Computed values

| formula | symmetry | functional | remark | result |
|---|---|---|---|---|
| P2 Se6 Te1 | R3, no. 146 | r2SCAN+SOC | The undoped crystal's own electrons and holes change the coefficient by 10 μV/K or more up to 10¹⁸ per cm³ at 900 K, and the second set's often at heavier doping and lower temperature too. Those values hang on the gap, and on giving electrons and holes the same relaxation time. r2SCAN usually makes a gap too narrow. HSE06 gives these bands a gap of 1.58 eV | ratio of a-axis electrical conductivity to relaxation time at 600 K without doping 4.5e-05 ×10¹⁸ per Ω m s; ratio of a-axis electrical conductivity to relaxation time at 900 K without doping 0.0047 ×10¹⁸ per Ω m s; undoped electrical conductivity over relaxation time along the c axis at 600 K 3.3e-05 ×10¹⁸ per Ω m s; undoped electrical conductivity over relaxation time along the c axis at 900 K 0.0034 ×10¹⁸ per Ω m s |
| Bi$_{3}$ScS$_{6}$ (bismuth scandium sulfide) | P2$_{1}$/m, no. 11 | r2SCAN+SOC | The undoped crystal's own electrons and holes change the coefficient by 10 μV/K or more up to 10¹⁹ per cm³ at 900 K, and the second set's often at heavier doping and lower temperature too. Those values hang on the gap, and on giving electrons and holes the same relaxation time. r2SCAN usually makes a gap too narrow. HSE06 gives these bands a gap of 1.07 eV | largest principal value of the undoped σ/τ tensor at 600 K 0.0036 ×10¹⁸ per Ω m s; largest principal value of the undoped σ/τ tensor at 900 K 0.068 ×10¹⁸ per Ω m s; undoped electrical conductivity over relaxation time along the second principal axis at 600 K 0.0022 ×10¹⁸ per Ω m s; undoped electrical conductivity over relaxation time along the second principal axis at 900 K 0.049 ×10¹⁸ per Ω m s; electrical conductivity divided by relaxation time (undoped, third-best conducting axis, 600 K) 0.0016 ×10¹⁸ per Ω m s; electrical conductivity divided by relaxation time (undoped, third-best conducting axis, 900 K) 0.029 ×10¹⁸ per Ω m s |
| CsCl-type TiOs | - | r2SCAN+SOC | The undoped crystal's own electrons and holes change the coefficient by 10 μV/K or more up to 10²¹ per cm³ at 300 K, up to 10²¹ at 600 K and up to 10²¹ at 900 K, and the second set's often at heavier doping and lower temperature too. Those values hang on the overlap, and on giving electrons and holes the same relaxation time. HSE06 gives these bands no gap | undoped electrical conductivity over relaxation time at 300 K 310 ×10¹⁸ per Ω m s; undoped electrical conductivity over relaxation time at 600 K 310 ×10¹⁸ per Ω m s; undoped electrical conductivity over relaxation time at 900 K 310 ×10¹⁸ per Ω m s |
| Al2 Cu2 Se3 Te1 | C2, no. 5 | r2SCAN+SOC | - | largest principal value of the undoped σ/τ tensor at 900 K 0.0014 ×10¹⁸ per Ω m s; undoped electrical conductivity over relaxation time along the second principal axis at 900 K 0.0014 ×10¹⁸ per Ω m s; electrical conductivity divided by relaxation time (undoped, third-best conducting axis, 900 K) 0.0014 ×10¹⁸ per Ω m s |
| TlScS2 | P63/mmc | HSE06+SOC | - | undoped electrical conductivity over relaxation time at 900 K 0.0041 ×10¹⁸ per Ω m s |
| LaBiO$_{4}$ (lanthanum bismuth oxide) | C2/c, no. 15 | r2SCAN+SOC | The undoped crystal's own electrons and holes change the coefficient by 10 μV/K or more up to 10¹⁸ per cm³ at 900 K, and the second set's often at heavier doping and lower temperature too. Those values hang on the gap, and on giving electrons and holes the same relaxation time. r2SCAN usually makes a gap too narrow. HSE06 gives these bands a gap of 2.49 eV | undoped electrical conductivity over relaxation time at 900 K 0.0015 ×10¹⁸ per Ω m s |
| Mg3 N1 P1 | P4/mbm, no. 127 | r2SCAN+SOC | - | ratio of a-axis electrical conductivity to relaxation time at 900 K without doping 2.8e-05 ×10¹⁸ per Ω m s; undoped electrical conductivity over relaxation time along the c axis at 900 K 4.3e-05 ×10¹⁸ per Ω m s |
| As2Te5 | C2/m | r2SCAN+SOC | The undoped crystal's own electrons and holes change the coefficient by 10 μV/K or more up to 10²⁰ per cm³ at 300 K, up to 10²⁰ at 600 K and up to 10²¹ at 900 K, and the second set's often at heavier doping and lower temperature too. Those values, of which some even have their sign reversed, hang on the overlap, and on giving electrons and holes the same relaxation time. r2SCAN can close a real gap. HSE06 gives these bands no gap | largest principal value of the undoped σ/τ tensor at 300 K 8.8 ×10¹⁸ per Ω m s; largest principal value of the undoped σ/τ tensor at 600 K 15 ×10¹⁸ per Ω m s; largest principal value of the undoped σ/τ tensor at 900 K 25 ×10¹⁸ per Ω m s; undoped electrical conductivity over relaxation time along the second principal axis at 300 K 8.6 ×10¹⁸ per Ω m s; undoped electrical conductivity over relaxation time along the second principal axis at 600 K 12 ×10¹⁸ per Ω m s; undoped electrical conductivity over relaxation time along the second principal axis at 900 K 17 ×10¹⁸ per Ω m s |